Simulation summary

Task: estimate the r2SCAN meta-GGA result for YTi2Al5 in I4/mmm.
Answer: energy above hull 76 meV/atom, cohesive energy 4.36 eV/atom, states at Fermi level 0.46 per eV per atom, unenhanced Sommerfeld coefficient 8.64 mJ/(mol K²) and density 3.75 g/cm³

Task: estimate the r2SCAN meta-GGA result for SrZn2 in P63/mmc.
Answer: energy above hull 48 meV/atom, cohesive energy 1.78 eV/atom, states at Fermi level 0.49 per eV per atom, unenhanced Sommerfeld coefficient 3.45 mJ/(mol K²) and density 5.44 g/cm³

Task: estimate the r2SCAN meta-GGA result for ScAuGa in Pnma.
Answer: energy above hull 0.0 meV/atom, cohesive energy 4.23 eV/atom, states at Fermi level 0.38 per eV per atom, unenhanced Sommerfeld coefficient 2.67 mJ/(mol K²), density 9.43 g/cm³ and formation energy with spin-orbit coupling -0.835 eV/atom

Q: What does r2SCAN meta-GGA give for HfTi2NiPd3As4 in Pm?
A: The energy above hull is 32 meV/atom, the cohesive energy is 4.78 eV/atom, the states at Fermi level is 0.15 per eV per atom, the unenhanced Sommerfeld coefficient is 3.8 mJ/(mol K²), the density is 8.69 g/cm³ and the formation energy with spin-orbit coupling is -0.763 eV/atom.

Q: What does r2SCAN meta-GGA give for Na2AuSn3 in P63/mmc?
A: The energy above hull is 0.0 meV/atom, the cohesive energy is 2.88 eV/atom, the states at Fermi level is 0.14 per eV per atom, the unenhanced Sommerfeld coefficient is 2.04 mJ/(mol K²), the density is 6.49 g/cm³ and the formation energy with spin-orbit coupling is -0.319 eV/atom.

Q: What does r2SCAN meta-GGA give for Sr2PdPt4Ge3 in P-4m2?
A: The energy above hull is 53 meV/atom, the cohesive energy is 4.98 eV/atom, the states at Fermi level is 0.51 per eV per atom, the unenhanced Sommerfeld coefficient is 12.1 mJ/(mol K²), the density is 10.78 g/cm³ and the formation energy with spin-orbit coupling is -0.749 eV/atom.

Task: estimate the r2SCAN meta-GGA result for FeCo6Ga in P-6m2.
Answer: energy above hull 152 meV/atom, cohesive energy 4.46 eV/atom, states at Fermi level 0.89 per eV per atom, unenhanced Sommerfeld coefficient 16.88 mJ/(mol K²) and density 8.88 g/cm³

Q: What does r2SCAN meta-GGA give for Ba2InSn7 in P-4m2?
A: The energy above hull is 83 meV/atom, the cohesive energy is 3.28 eV/atom, the states at Fermi level is 0.42 per eV per atom, the unenhanced Sommerfeld coefficient is 9.9 mJ/(mol K²), the density is 6.24 g/cm³ and the formation energy with spin-orbit coupling is -0.347 eV/atom.

Q: What does r2SCAN meta-GGA give for Na2YPaS4 in P2/m?
A: The energy above hull is 46 meV/atom, the cohesive energy is 4.96 eV/atom, the states at Fermi level is 0.20 per eV per atom, the unenhanced Sommerfeld coefficient is 3.84 mJ/(mol K²), the density is 4.47 g/cm³ and the formation energy with spin-orbit coupling is -1.900 eV/atom.

Task: estimate the r2SCAN meta-GGA result for LaMg8Ni4 in I4/mmm.
Answer: energy above hull 72 meV/atom, cohesive energy 2.86 eV/atom, states at Fermi level 0.63 per eV per atom, unenhanced Sommerfeld coefficient 19.4 mJ/(mol K²) and density 4.05 g/cm³

Task: estimate the r2SCAN+rVV10 result for PdGe3Te4 in Imm2.
Answer: energy above hull 92 meV/atom, cohesive energy 3.41 eV/atom, states at Fermi level 0.27 per eV per atom, unenhanced Sommerfeld coefficient 5.20 mJ/(mol K²), density 7.09 g/cm³ and formation energy with spin-orbit coupling -0.073 eV/atom

Task: estimate the r2SCAN meta-GGA result for MgRu4Sn6 in I-42m.
Answer: energy above hull 45 meV/atom, cohesive energy 4.35 eV/atom, states at Fermi level 0.48 per eV per atom, unenhanced Sommerfeld coefficient 12.3 mJ/(mol K²), density 8.26 g/cm³ and formation energy with spin-orbit coupling -0.127 eV/atom

Task: estimate the r2SCAN+rVV10 result for Tl3CrSb3S8 in R-3m.
Answer: energy above hull 73 meV/atom, cohesive energy 3.36 eV/atom, states at Fermi level 0.33 per eV per atom, unenhanced Sommerfeld coefficient 11.9 mJ/(mol K²), density 5.65 g/cm³ and formation energy with spin-orbit coupling -0.410 eV/atom

Q: What does r2SCAN meta-GGA give for TiPt2Zn2 in Cmmm?
A: The energy above hull is 95 meV/atom, the cohesive energy is 4.46 eV/atom, the states at Fermi level is 0.39 per eV per atom, the unenhanced Sommerfeld coefficient is 4.65 mJ/(mol K²), the density is 12.94 g/cm³ and the formation energy with spin-orbit coupling is -0.645 eV/atom.

Task: estimate the r2SCAN+rVV10 result for NaPbBi in Cmc21.
Answer: energy above hull 1 meV/atom, cohesive energy 2.52 eV/atom, states at Fermi level 0.20 per eV per atom, unenhanced Sommerfeld coefficient 1.38 mJ/(mol K²), density 7.68 g/cm³ and formation energy with spin-orbit coupling -0.262 eV/atom

Q: What does r2SCAN meta-GGA give for Cs2URu3O12 in R-3m?
A: The energy above hull is 0.0 meV/atom, the cohesive energy is 5.07 eV/atom, the states at Fermi level is 0.22 per eV per atom, the unenhanced Sommerfeld coefficient is 9.4 mJ/(mol K²), the density is 5.94 g/cm³ and the formation energy with spin-orbit coupling is -1.768 eV/atom.